{"compound": "W0.5Mo0.5Se2/PtS2 heterobilayer", "method": "r2SCAN+rVV10", "Eb [meV/Å²]": 16.23, "interlayer spacing [Å]": 3.456, "interface dipole Δ [eV]": -0.103}
{"compound": "CdCl2 on Sb2Te3", "method": "r2SCAN+rVV10", "Eb [meV/Å²]": 10.6, "interlayer spacing [Å]": 3.58, "interface dipole Δ [eV]": -0.0419}